formula  space group  theory  remark  result
Sr5MoO8  Pnnm  r2SCAN meta-GGA  -  volume of the unit cell (Z = 2) 436.5 Å³
MgAs2O6  P-31m  r2SCAN+D4  -  unit cell volume (Z = 1) 88.53 Å³; volume per atom 9.837 Å³
MgAl  P2/m  GGA-PBEsol  -  conventional cell volume (6 atoms) 115.6 Å³
WZ AlAs  -  rev-vdW-DF2  -  volume of the conventional unit cell 93.91 Å³; number of atoms in the cell 4
LaBi2O4Cl  P4/mmm  MACE-MPA-0 (machine-learned potential)  -  unit cell volume 148.0 Å³; number of atoms in the cell 8
Ti  Im-3m  r2SCAN+rVV10  -  cell volume (2 atoms) 34.12 Å³
TiSeTe  P63mc  rVV10  -  unit cell volume 155.2 Å³; number of atoms in the cell 6
Li2SiSe3  Cc  GGA-PBEsol  -  conventional cell volume 539.5 Å³; number of formula units Z 4; volume per atom 22.48 Å³
CrFePt2  C2/m  GGA-PBEsol  -  cell volume V 420.9 Å³; number of atoms in the cell 32
L10 AgPd  -  GGA-PBE  -  volume of the conventional unit cell (Z = 1) 33.11 Å³; volume per atom 16.55 Å³
NiGe2  Cmce  MACE-MPA-0 (machine-learned potential)  -  conventional cell volume (Z = 8) 369.4 Å³
CaSn3As4  R-3m  r2SCAN+rVV10  -  volume of the conventional unit cell (hexagonal axes) 572.2 Å³; number of atoms in the cell 24
Na2HgO2  I4/mmm  MACE-MPA-0 (machine-learned potential)  -  volume of the conventional unit cell 163.6 Å³; number of atoms in the cell 10
Ba2Ni  P42/mnm  r2SCAN meta-GGA  -  cell volume V 249.0 Å³; number of formula units Z 2
Ti2TaVC2  Cm  r2SCAN+SOC  -  volume of the conventional unit cell (12 atoms) 153.6 Å³
Sc3RhGa2  P4/mmm  PET-OMat-S (machine-learned potential)  doubtful: it relaxed to a cell whose proportions differ from the given one's by over 8%  unit cell volume 110.1 Å³; number of atoms in the cell 6; volume per atom 18.35 Å³
Rb2KScBr6  Fm-3m  r2SCAN+rVV10  -  volume of the unit cell (40 atoms) 1447 Å³; volume per atom 36.17 Å³
ScPtCu  I4mm  r2SCAN meta-GGA  -  unit cell volume 95.59 Å³; number of atoms in the cell 6
HfCo2  Fd-3m  r2SCAN meta-GGA  -  cell volume V (24 atoms) 312.9 Å³; volume per atom 13.04 Å³
Ge2BiSbS5  Cm  GGA-PBEsol  -  cell volume V (Z = 2) 415.2 Å³
ZnTe  P6422  bond-order (force field)  doubtful: it relaxed to a cell whose proportions differ from the given one's by over 8%  cell volume (6 atoms) 147.8 Å³
BaCa3Se4  Cmmm  MS-PBEl  -  unit cell volume 475.6 Å³; number of formula units Z 2
U3Np2PuN6  C2/m  r2SCAN meta-GGA  -  cell volume (24 atoms) 357.4 Å³; volume per atom 14.89 Å³
NaFeAs  P4/nmm  PET-OMat-S (machine-learned potential)  -  unit cell volume 108.6 Å³; number of formula units Z 2